Calculated properties

NiPtRhSn (F-43m) was studied in r²SCAN, where its magnetic moment per formula unit equals 0.37 μB.
Within PBEsol, spinel CdCr2S4 (Fd-3m) is found to have a magnetic moment per formula unit of 6.00 μB.
Within PBE, Ti4Nb3Ga (P4/mmm) is found to have a magnetic moment per formula unit of 0.00 μB.
Within r2SCAN+rVV10, MnFePdNi5 (P4/mmm) (remark: another spin order may be lower) is found to have a magnetic moment per formula unit of 10.68 μB.
As₃Ba₃CuLi₂ (P-6m2) was studied in PBE, where its magnetic moment per formula unit equals 0.00 μB.
CdAsP (I212121) was studied in HSE06, where its magnetic moment per formula unit equals 0.00 μB.
AlCu₂O₂ (P-3m1) was studied in r²SCAN, where its magnetic moment per formula unit equals 0.00 μB.
Within r²SCAN, Li5Ni2H13 (Cm) is found to have a magnetic moment per formula unit of 0.00 μB.
Al₄NaZn₂ (Cmmm) was studied in r²SCAN, where its magnetic moment per formula unit equals 0.00 μB.
CuGdZn₂ (Pnma) was studied in r2SCAN+rVV10, where its magnetic moment per formula unit equals 7.65 μB.
BiDyO₄ (I4₁/a) was studied in HSE06 (remark: 4f moments left out), where its magnetic moment per formula unit equals 0.00 μB.
Within r²SCAN, Pd₄TiZn₃ (I4/mmm) is found to have a magnetic moment per formula unit of 0.00 μB.